First-principles data

rhombohedral ZrBrCl [No. 160], 2D slab, thickness 1 layer by r2SCAN+D3(BJ) → cleavage energy 0.3 J m⁻²
trigonal SrGaNpO6 [No. 163] by r²SCAN → E_above_hull 146 meV/atom, crystal binding energy relative to isolated atoms 5.51 eV atom⁻¹, volumetric mass density 6.21 g/cm³, formation energy per atom including spin-orbit coupling -2.666 eV atom⁻¹
Ru7B3(0001)/CdCl2(0001) contact by r2SCAN+rVV10 with HSE06 band edges (remark: this method failed a lab check: a barrier's change between two metals on one substrate) → Schottky barrier to the conduction band 0.174 eV, Schottky barrier to the valence band 4.69 eV
Lu3GaC [Pm-3m] by HSE → lowest zone-centre optic mode frequency (negative when imaginary) 81.95 1/cm
cubic Ni2Zn3Si [No. 227] by r²SCAN → mean CLTE (1000 K) 15.2 ppm/°C
orthorhombic Fe3PtPd2 [No. 47] by PET-OMat-S (machine-learned potential) → bulk modulus K 80 GPa
orthorhombic Bi2TeO6 [No. 64], under an applied pressure of 3 GPa by PET-OMat-S (machine-learned potential) → mean atomic volume 14 Å^3/atom
orthorhombic Sr2Ag5Ga4 [No. 69] by r²SCAN → E_f -0.3 eV atom⁻¹
hexagonal BaY2Zn6 [No. 191] by r²SCAN → real permittivity ε′ at 633 nm -6.7, ε″(633 nm) 9.7
monoclinic Ga2O3(100) on AcOBr(001) by r2SCAN+rVV10 with HSE06 band edges → valence band offset ΔEv (positive if lower in AcOBr) -0.15 eV, conduction band offset ΔEc (positive if lower in AcOBr) -1.17 eV
tetragonal ThIrSi3 [No. 107] by r²SCAN → electron-phonon coupling strength 0.53, partial λ of the lowest three phonon branches relative to λ_tot 27 %, SC transition temperature (Tc) 1.6 K, superconducting Tc from anisotropic theory 1.7 K, McMillan Tc 1.9 K, Allen–Dynes Tc 2.0 K [expt.: superconducting temperature 1.75 K (tI10)]
tetragonal Ti3MoC4 [No. 139] by r²SCAN → free-carrier plasma energy without interband screening 4.78 eV, unscreened plasma energy (minimum over polarisation directions) 3.52 eV, lowest bulk plasmon energy 12.44 eV, percentage of solar radiation absorbed by an opaque slab 48 %, fraction of daylight transmitted by a 10-nm-thick film 30 %, spectral width of the hyperbolic regime 0.00 eV
monoclinic CuZnGaS3 [No. 8] by GGA-PBEsol → effective mass of electrons 0.13 m_e
trigonal KAgReCl6 [No. 163] by r2SCAN+rVV10 → conduction-band effective mass parallel to the ab plane 6.7 m_e, electron effective mass along [001] 29 m_e
monoclinic Li2SnS3 [No. 15], hole carriers by r2SCAN with spin–orbit coupling → Seebeck coefficient S at T = 600 K and doping concentration 1e+18 cm⁻³ 772 μV/K, Seebeck coefficient S at T = 600 K and doping concentration 1e+19 cm⁻³ 574 μV/K, Seebeck coefficient S at T = 600 K and doping concentration 1e+20 cm⁻³ 376 μV/K, Seebeck coefficient S at T = 600 K and doping concentration 1e+21 cm⁻³ 183 μV/K
orthorhombic Ag5BiS4 [No. 59] by HSE → theoretical direct gap Eg^dir 1.05 eV, theoretical Eg^SOC 0.75 eV, theoretical min. direct gap (incl. SOC) 1.02 eV
tetragonal Ba2Au3InAl4 [No. 115] by r²SCAN → theoretical Eg^SOC 0.00 eV
orthorhombic La3Mg9Ag2 [No. 71] by r²SCAN → optical absorption per unit volume of a small spherical particle in water between 400 and 700 nm 23 μm²/μm³, optical absorption per unit volume of a small spherical particle in water between 700 and 1350 nm 4.7 μm²/μm³
triclinic C16H14CdO7 [No. 2] by r2SCAN+rVV10 → first-order pressure coefficient of the electronic gap -19.2 meV/GPa, theoretical change in band gap per unit volumetric strain 0.38 eV, hydrostatic bulk modulus 19.9 GPa
rhombohedral Ga3O3(PO4) [No. 160], Li interstitial by HSE → (0/+1) CTL above the VBM 5.37 eV, (0/+1) CTL below the CBM 0.06 eV
In2Al4As5Bi [P3m1] by SOGGA → E_f -0.1 eV atom⁻¹
Si, substitutional B dopant next to a substitutional Pt dopant by r²SCAN → complex binding energy for B(Si)^{-1} + Pt(Si)^{+2} ⇌ (B(Si)–Pt(Si))^{+1} (positive if bound) 0.57 eV, complex binding energy for B(Si)^{-1} + Pt(Si)^{+1} ⇌ (B(Si)–Pt(Si))^{0} (positive if bound) 0.35 eV, complex binding energy for B(Si)^{-1} + Pt(Si)^{0} ⇌ (B(Si)–Pt(Si))^{-1} (positive if bound) 0.05 eV
rhombohedral YScO3 [No. 148] by r²SCAN → main component Vzz of the EFG tensor at O -0.91 ×10²¹ V/m², ηQ(O) 0.69, absolute value of the nuclear quadrupole coupling constant of oxygen 0.560 MHz, position of the highest-frequency peak in the oxygen NQR spectrum 0.156 MHz
Ge(110) on AlAs(110) by HSE → valence band offset ΔEv (positive if lower in AlAs) 1.20 eV [expt.: the interface of Ge with AlAs: valence band offset 0.95 eV (in size, amorphous Ge deposited on AlAs(110), photoemission)]
monoclinic Sn2Bi2Te5 [No. 8] by r2SCAN+SOC → mean atomic volume 35 Å^3/atom
Ti6Ge5 [Ibam] by DFT-LDA → shear modulus 98 GPa, Young's modulus (Y) 242 GPa
ternary skutterudite Ge3Ir2Se3 [R-3] by r²SCAN → theoretical bandgap 1.0 eV
rhombohedral RaSiO3 [No. 166] by r²SCAN → bulk modulus K 139 GPa
tetragonal Ni9ZnAs2 [No. 139] by r²SCAN → average net Bader charge per Ni atom 0.01 e, average net Bader charge per Zn atom 0.31 e, average net Bader charge per As atom -0.21 e
triclinic RbCoMnCl6 [No. 1] by r2SCAN+U+rVV10 → effective mass of electrons 10.00 m_e
CuGaSiSe4 [I-4] by r²SCAN → single-axis r.m.s. amplitude of vibration of Si at 0 K 4.9 pm, single-axis r.m.s. amplitude of vibration of Si at room temperature 9.4 pm, single-axis r.m.s. amplitude of vibration of Cu at 0 K 5.3 pm, single-axis r.m.s. amplitude of vibration of Cu at room temperature 12.8 pm, single-axis r.m.s. amplitude of vibration of Ga at 0 K 4.4 pm, single-axis r.m.s. amplitude of vibration of Ga at room temperature 9.9 pm
LuRhAu2 [P4/mmm] by HISS → lowest zone-centre optic mode frequency (negative when imaginary) 97.21 1/cm